Crystal & Symmetry & Theory & Result \\
\hline
Ba$_4$Mn$_3$SnO$_{12}$ & No. 166 & r2SCAN+U & unit cell volume (hexagonal axes, 60 atoms) 797.4 Å³ \\
Cd$_3$SeTe$_2$ & No. 8 & DFT-PBEsol & conventional cell volume (Z = 2) 385.4 Å³ \\
K$_2$AgCaBr$_5$ & No. 36 & r2SCAN+rVV10 & unit-cell volume (Z = 4) 1098 Å³ \\
ZrAuCl$_6$ & No. 2 & r2SCAN+D3(BJ) & volume of the conventional unit cell (Z = 1) 201.0 Å³ \\
Hf$_2$ZrS$_5$Se & No. 156 & r2SCAN+D3(BJ) & unit cell volume 205.4 Å³; number of atoms in the cell 9 \\
Y$_4$Zn$_3$In & No. 166 & DFT-r2SCAN & unit cell volume (hexagonal axes, 24 atoms) 568.8 Å³ \\
Hf4MnPd3 & P4/mmm & DFT-HSE06 & conventional cell volume 140.9 Å³; number of formula units Z 1 \\
KBaSb & No. 216 & PET-MAD-S 1.6+D3(BJ) (machine-learned potential) & unit cell volume 546.1 Å³; number of formula units Z 4 \\
Li$_2$NbBiO$_6$ & No. 148 & DFT-PBEsol & unit-cell volume (hexagonal axes) 336.1 Å³; number of formula units Z 3 \\
Zr5Sn3O & P63/mcm & DFT-r2SCAN & cell volume 355.5 Å³; number of formula units Z 2 \\
Sb$_2$Se$_3$ & No. 62 & PBE+D3(BJ) & unit cell volume 528.7 Å³; number of formula units Z 4 \\
rutile TiO$_2$ & - & DFT-PBE & volume of the unit cell 64.15 Å³; number of formula units Z 2 \\
ErAsSe & No. 62 & DFT-r2SCAN & unit cell volume 260.9 Å³; number of atoms in the cell 12; volume per atom 21.74 Å³ \\
MgBeZnSe$_3$ & No. 156 & r2SCAN+rVV10 & unit cell volume 130.6 Å³; number of formula units Z 1 \\
ordered Mg$_{0.4}$Zn$_{0.6}$Se & No. 119 & DFT-PBEsol & conventional cell volume (20 atoms) 476.5 Å³ \\
Zr$_2$B$_2$C & No. 194 & DFT-r2SCAN & cell volume 114.2 Å³; number of formula units Z 2 \\
CoNi & No. 166 & MACE-MPA-0 (machine-learned potential) & volume of the unit cell (hexagonal axes, 6 atoms) 65.77 Å³ \\
LaCuOSe & No. 129 & optB86b-vdW & volume of the conventional unit cell (Z = 2) 142.7 Å³; volume per atom 17.84 Å³ \\
ordered Ga$_{0.5}$Al$_{1.5}$O$_3$ & No. 146 & DFT-PBE & cell volume (hexagonal axes, 30 atoms) 272.3 Å³ \\
Co$_2$RuAl$_4$ & No. 160 & r2SCAN+rVV10 & cell volume (hexagonal axes, 21 atoms) 282.8 Å³ \\
SrCa$_3$Al$_6$O$_{12}$ & No. 160 & DFT-r2SCAN & volume of the conventional unit cell (hexagonal axes) 1118 Å³; number of formula units Z 3 \\
GaSiGe$_2$C$_3$N & No. 6 & r2SCAN+D3(BJ)-ATM & unit cell volume (8 atoms) 90.35 Å³ \\
Cs2Ti2Te3Se & P1 & DFT-PBEsol & unit-cell volume 308.2 Å³; number of formula units Z 1 \\
ScPt7 & Fm-3m & DFT-r2SCAN & unit cell volume (Z = 4) 497.2 Å³ \\